Simulation summary

formula, symmetry, case, theory, remark, result
ZrSe2I2, C2/m, "sheet, 1 layer", r²SCAN+D3(BJ), -, surface ionization potential 6.07 eV
NdMoReO8, #14, -, DFT (r2SCAN), -, modulus of rigidity 17.6 GPa; E 43.2 GPa; Poisson's ratio (μ) 0.22; ρ_calc 4.91 g/cm3; incompressibility K 24.9 GPa; universal anisotropy index A^U 0.81
β-dinickel diphosphate, -, -, r²SCAN+U, -, principal EFG component V_zz at the Ni site 4.26 ×10²¹ V/m²; η_Q(Ni) 0.15; magnitude of the Ni quadrupole coupling constant 16.7 MHz; highest pure quadrupole resonance frequency of nickel 8.37 MHz; principal EFG component V_zz at the P site 6.55 ×10²¹ V/m²; η_Q(P) 0.01
AgAl, #59, -, DFT (r2SCAN), -, intensity reflection coefficient at 450 nm 73 %; intensity reflection coefficient at 550 nm 71 %; intensity reflection coefficient at 633 nm 68 %; intensity reflection coefficient at 650 nm 68 %
Sr3Ir4Si4, Immm, -, DFT (r2SCAN), -, intensity reflection coefficient at 450 nm 49 %; intensity reflection coefficient at 550 nm 54 %; intensity reflection coefficient at 633 nm 55 %; intensity reflection coefficient at 650 nm 54 %
Sr2TaN3, C2/c, at 600 K, DFT (r2SCAN), -, median heat-carrier MFP 7.1 nm; median v_g of heat-carrying phonons 2.2 km s⁻¹; median relaxation time of heat-carrying phonons 3.1 ps
(H3O)VF6, #2, -, r²SCAN+rVV10, -, valence-band separation E_v1 − E_v2 0.01 eV
Pb3Bi2Po2S4, R-3m, -, HSE06+D3, -, total magnetic moment per atom 0.00 μ_B/atom
CoNiCuAl2, P3m1, -, HSE12s+SOC, doubtful: this method may have relaxed the cell to another structure than the given one, cell volume per atom 13.7 Å³ per atom
Ba2SrIn2O6, #139, "(001) surface plane, terminated by O over Ba, from the bulk band edges", hybrid DFT (HSE06), -, CBM depth below vacuum 2.51 eV
CeGaTe2, #11, -, r²SCAN+rVV10, -, energy above the hull (EAH) 26 meV atom⁻¹; E_coh 4.26 eV atom⁻¹; ρ_calc 6.73 g/cm3; SOC-corrected formation energy -1.157 eV atom⁻¹
Sc4As3S, #65, -, DFT (r2SCAN), -, intensity reflection coefficient at 450 nm 38 %; intensity reflection coefficient at 550 nm 37 %; intensity reflection coefficient at 633 nm 35 %; intensity reflection coefficient at 650 nm 34 %
AlF3 (aluminium trifluoride), #129, -, r²SCAN with HSE06 band edges, only lower bounds, p-type limit of E_F − E_V 0.26 eV
TlZnCrF6, #149, -, r²SCAN+U, -, average on-site plus induced spin moment μ_s per Cr 3 Bohr magnetons
CaCdZn2S4, #38, -, DFT-PBEsol, -, "lowest zone-center optical phonon frequency (negative if imaginary) 44.69 1/cm; direction-averaged optical dielectric constant 5.674; n_avg (long-wavelength limit, mean over directions) 2.382"
Rb4CuCo2O7, #2, -, r²SCAN+U, -, separation of the two highest valence bands in the VBM spin channel 0.48 eV
Sn2(BF4)F3, #62, -, r²SCAN+rVV10, -, average Bader charge of Sn 1.65 e; average Bader charge of B 2.52 e; average Bader charge of F -0.83 e
C6H5N3O2, P212121, -, r²SCAN+rVV10, -, energy above the hull (EAH) 511 meV atom⁻¹; E_coh 4.83 eV atom⁻¹; ρ_calc 1.65 g/cm3
C18Br6, Fdd2, at 1.5 GPa, r²SCAN+D3(BJ), without LO-TO splitting, highest phonon wavenumber at q = 0 (without LO–TO splitting) 2227 1/cm
La2AsBr2, #164, -, r²SCAN+rVV10, -, principal EFG component V_zz at the La site 0.65 ×10²¹ V/m²; η_Q(La) 0.00; magnitude of the La quadrupole coupling constant 3.23 MHz; highest pure quadrupole resonance frequency of lanthanum 0.693 MHz; principal EFG component V_zz at the As site 0.90 ×10²¹ V/m²; η_Q(As) 0.00
Ag2BeGeSe4, #82, "point defect V_{Ag}, site 2a at 0 0 0", DD-RSH-CAM, -, acceptor ionization energy (0/-) 0.06 eV; acceptor level (0/-) below E_c 2.01 eV
Ba2CaAuO6, Fm-3m, -, DFT (r2SCAN), -, real permittivity ε′ at 633 nm 4.2; absorptive part ε_2 of the complex permittivity for 633 nm light 0.02
Hf2Be2C3, R-3m, -, DFT (r2SCAN), -, B_0 231 GPa
Ag6Mo2O7ClF3, #156, -, DFT (r2SCAN), -, number of electrons in occupied 3p states per Cl atom 5.5; occupied Cl 3p band centre relative to the VBM -3.61 eV; number of electrons in occupied 2p states per F atom 5.7; occupied F 2p band centre relative to the VBM -4.15 eV